With DFT-r2SCAN, we obtain for tetragonal YCoC in P4₂/mmc, tetragonal (temperature: 600 K) a 50% thermal conductivity accumulation frequency of 150 cm^-1 and a 90% thermal conductivity accumulation frequency of 291 cm^-1.

With DFT-r2SCAN, we obtain for Ca3AlN3 in P21/c (at 600 K) a 50% thermal conductivity accumulation frequency of 73 cm^-1 and a 90% thermal conductivity accumulation frequency of 273 cm^-1.

With r2SCAN+U, we obtain for MgFeGe2O6 in C2/c (at 300 K) a 50% thermal conductivity accumulation frequency of 69 cm^-1 and a 90% thermal conductivity accumulation frequency of 184 cm^-1.

With DFT-r2SCAN, we obtain for SrRh2(SeO3)4 in P2/m (at 300 K) a 50% thermal conductivity accumulation frequency of 58 cm^-1 and a 90% thermal conductivity accumulation frequency of 206 cm^-1.